Calculated properties

formula	symmetry	system	experiment	method	remark	result
hexagonal La2O3	P-3m1	at 6 GPa	-	PET-OMAD-S (machine-learned potential)	doubtful: it relaxed to a cell whose proportions differ from the given one's by over 8%	wavenumber of the lowest-lying optical phonon at the Brillouin zone centre (negative if imaginary) 124.2 cm⁻¹
MoTiN	I-4m2	-	-	DFT-PBEsol	-	wavenumber of the lowest-lying optical phonon at the Brillouin zone centre (negative if imaginary) 178.0 cm⁻¹; ρab (phonon-limited, 300 K) 48.64 μΩ cm; c-axis resistivity due to electron-phonon scattering at 300 K 57.03 μΩ cm; electron-phonon mass enhancement parameter λ 0.474; mean free path le of conduction electrons at 300 K 3.648 nm
Na3As-type trilithium phosphide	-	-	-	PBEsol+D3	-	wavenumber of the lowest-lying optical phonon at the Brillouin zone centre (negative if imaginary) 127.6 cm⁻¹
gamma-dimagnesium silicate	-	P = 7.5 GPa	Mg2SiO4 (forsterite, Pnma) at ambient pressure: thermal conductivity 3.3 W/(m K) (ceramic)	DFT-PBEsol	-	wavenumber of the lowest-lying optical phonon at the Brillouin zone centre (negative if imaginary) 211.2 cm⁻¹; average lattice thermal conductivity at 300 K 45.15 W/mK; direction-averaged lattice contribution to the thermal conductivity at 300 K with every element isotopically pure 46.86 W/mK